Calculated properties

## ThLiF5 in I41/a
r2SCAN results
electrons per atom (filled shells, Th 6d): 1.1
band centre from the valence band top (filled shells, Th 6d): -2.44 eV
electrons per atom (filled shells, Th 5f): 0.5
band centre from the valence band top (filled shells, Th 5f): -1.54 eV
electrons per atom (filled shells, F 2p): 5.5
band centre from the valence band top (filled shells, F 2p): -1.30 eV

## HgC2NH8Br3 in P21/m
r2SCAN+rVV10 results
electrons per atom (filled shells, N 2p): 3.9
band centre from the valence band top (filled shells, N 2p): -7.47 eV
electrons per atom (filled shells, H 1s): 0.6
band centre from the valence band top (filled shells, H 1s): -5.25 eV
electrons per atom (filled shells, Hg 5d): 10
band centre from the valence band top (filled shells, Hg 5d): -5.41 eV

## Pd4TiHf2Sb4 in I-42m
r2SCAN results
electrons per atom (filled shells, Sb 5s): 1.6
band centre from the valence band top (filled shells, Sb 5s): -9.79 eV
electrons per atom (filled shells, Sb 5p): 3.7
band centre from the valence band top (filled shells, Sb 5p): -3.10 eV

## Ti2AuGa in P4/mmm
r2SCAN results
electrons per atom (filled shells, Ti 3d): 2.9
band centre from the Fermi level (filled shells, Ti 3d): -1.81 eV
electrons per atom (filled shells, Au 5d): 9.6
band centre from the Fermi level (filled shells, Au 5d): -5.32 eV
electrons per atom (filled shells, Ga 4s): 1.1
band centre from the Fermi level (filled shells, Ga 4s): -7.01 eV

## ordered TiGe0.5Si1.5 in Pmmn
r2SCAN results
electrons per atom (filled shells, Ti 3d): 3.2
band centre from the Fermi level (filled shells, Ti 3d): -2.47 eV
electrons per atom (filled shells, Ge 4s): 1.4
band centre from the Fermi level (filled shells, Ge 4s): -9.55 eV
electrons per atom (filled shells, Ge 4p): 2.9
band centre from the Fermi level (filled shells, Ge 4p): -4.36 eV

## C20H22O4 in C2
r2SCAN+rVV10 results
electrons per atom (filled shells, C 2p): 2.8
band centre from the valence band top (filled shells, C 2p): -4.48 eV
electrons per atom (filled shells, H 1s): 0.8
band centre from the valence band top (filled shells, H 1s): -5.11 eV
electrons per atom (filled shells, O 2p): 4.5
band centre from the valence band top (filled shells, O 2p): -3.21 eV

## Zr4EuCa3O12 in Pm
r2SCAN results
electrons per atom (filled shells, Eu 5d): 0.9
band centre from the valence band top (filled shells, Eu 5d): -5.84 eV
electrons per atom (filled shells, Eu 4f): 6.9
band centre from the valence band top (filled shells, Eu 4f): -0.06 eV
electrons per atom (filled shells, Zr 4d): 1.8
band centre from the valence band top (filled shells, Zr 4d): -6.53 eV

## Zn3Pd2CoHf3 in P-62m
r2SCAN results
electrons per atom (filled shells, Zn 3d): 9.9
band centre from the Fermi level (filled shells, Zn 3d): -7.68 eV

## Bi3TeSe6 in P21/m
r2SCAN+rVV10 results
electrons per atom (filled shells, Bi 6s): 2.0
band centre from the Fermi level (filled shells, Bi 6s): -11.07 eV
electrons per atom (filled shells, Bi 6p): 2.3
electrons per atom (filled shells, Te 5s): 1.9
band centre from the Fermi level (filled shells, Te 5s): -12.36 eV
electrons per atom (filled shells, Te 5p): 3.5

## NpBiLiS4 in Imma
r2SCAN+rVV10 results
electrons per atom (filled shells, S 3p): 4.6
band centre from the valence band top (filled shells, S 3p): -2.48 eV

## Ti3CN2 in Immm
r2SCAN results
electrons per atom (filled shells, Ti 3d): 2.5
band centre from the Fermi level (filled shells, Ti 3d): -4.02 eV
electrons per atom (filled shells, C 2p): 3.4
band centre from the Fermi level (filled shells, C 2p): -3.94 eV
electrons per atom (filled shells, N 2p): 4.2
band centre from the Fermi level (filled shells, N 2p): -5.24 eV

## ordered Na0.5Li1.5Ge in Pnma
r2SCAN results
electrons per atom (filled shells, Ge 4s): 1.5
band centre from the Fermi level (filled shells, Ge 4s): -8.26 eV
electrons per atom (filled shells, Ge 4p): 3.6
band centre from the Fermi level (filled shells, Ge 4p): -2.18 eV

## Pd3Pt2Sb in Cmmm
r2SCAN results
electrons per atom (filled shells, Sb 5p): 3.0
band centre from the Fermi level (filled shells, Sb 5p): -5.24 eV

## NiTaHfP in P21/m
r2SCAN results
electrons per atom (filled shells, P 3p): 3.7
band centre from the Fermi level (filled shells, P 3p): -4.98 eV

## α-SrBr2
r2SCAN+rVV10 results
electrons per atom (filled shells, Br 4p): 5.8
band centre from the valence band top (filled shells, Br 4p): -1.35 eV

## Tl2AgGeCl5 in Cmc21
r2SCAN+rVV10 results
electrons per atom (filled shells, Tl 6s): 1.9
band centre from the valence band top (filled shells, Tl 6s): -3.49 eV
electrons per atom (filled shells, Tl 6p): 0.8
electrons per atom (filled shells, Ag 4d): 9.9
band centre from the valence band top (filled shells, Ag 4d): -1.90 eV
electrons per atom (filled shells, Ge 4s): 1.9

## IrRh3Ge4 in Pm
r2SCAN results
electrons per atom (filled shells, Rh 4d): 8.4
band centre from the Fermi level (filled shells, Rh 4d): -2.69 eV
electrons per atom (filled shells, Ir 5d): 8.1
band centre from the Fermi level (filled shells, Ir 5d): -2.99 eV
electrons per atom (filled shells, Ge 4s): 1.4
band centre from the Fermi level (filled shells, Ge 4s): -9.09 eV

## BiZnAg2 in P4/mmm
r2SCAN results
electrons per atom (filled shells, Ag 4d): 9.9
band centre from the Fermi level (filled shells, Ag 4d): -5.17 eV
electrons per atom (filled shells, Zn 3d): 10
band centre from the Fermi level (filled shells, Zn 3d): -7.79 eV
electrons per atom (filled shells, Bi 6s): 1.9
band centre from the Fermi level (filled shells, Bi 6s): -11.01 eV

## MgMo4Rh5 in P4/mmm
r2SCAN results
electrons per atom (filled shells, Mo 4d): 5.1
band centre from the Fermi level (filled shells, Mo 4d): -2.78 eV
electrons per atom (filled shells, Rh 4d): 8.2
band centre from the Fermi level (filled shells, Rh 4d): -3.01 eV

## Zn3Sr in Pnma
r2SCAN results
electrons per atom (filled shells, Zn 3d): 10
band centre from the Fermi level (filled shells, Zn 3d): -7.42 eV

## Co2LaCa in Amm2
r2SCAN results
electrons per atom (filled shells, La 5d): 2.5
band centre from the Fermi level (filled shells, La 5d): -1.73 eV
electrons per atom (filled shells, La 4f): 0.2
band centre from the Fermi level (filled shells, La 4f): -1.23 eV
electrons per atom (filled shells, Co 3d): 7.9
band centre from the Fermi level (filled shells, Co 3d): -2.09 eV

## C10H10Br4MnN2 in C2/c
r2SCAN+rVV10 results
electrons per atom (filled shells, C 2p): 2.6
band centre from the valence band top (filled shells, C 2p): -6.34 eV
electrons per atom (filled shells, Br 4p): 5.7
band centre from the valence band top (filled shells, Br 4p): -1.87 eV

## In4AuIrY2 in Amm2
r2SCAN results
electrons per atom (filled shells, Y 4d): 2.0
band centre from the Fermi level (filled shells, Y 4d): -2.35 eV
electrons per atom (filled shells, Ir 5d): 8.1
band centre from the Fermi level (filled shells, Ir 5d): -2.36 eV
electrons per atom (filled shells, Au 5d): 9.5
band centre from the Fermi level (filled shells, Au 5d): -5.35 eV

## BiAu2Sb3 in R-3
r2SCAN+rVV10 results
electrons per atom (filled shells, Sb 5s): 1.8
band centre from the Fermi level (filled shells, Sb 5s): -9.37 eV
electrons per atom (filled shells, Sb 5p): 3.3
band centre from the Fermi level (filled shells, Sb 5p): -3.35 eV